Calculated properties

Calculations on bilayer ZnC4H2O4(H2O)2 with r2SCAN+rVV10 (remark: this method failed a lab check: normal stiffness) yield a normal stiffness of 114.7 GPa/nm.
Calculations on BL HfSe2 with r2SCAN+rVV10 yield a normal stiffness of 57.9 GPa/nm, an interfacial shear stiffness of 17.0 GPa/nm and a gap between the layers' outermost nuclei of 3.11 Å.
With r2SCAN+rVV10, we obtain for BL Li3TeO3(OH) (remark: this method failed a lab check: normal stiffness) a normal stiffness of 63.0 GPa/nm.
Calculations on BL PbBi2Te4 with r2SCAN+rVV10 yield a normal stiffness of 29.5 GPa/nm, an interfacial shear stiffness of 17.3 GPa/nm and a gap between the layers' outermost nuclei of 2.94 Å.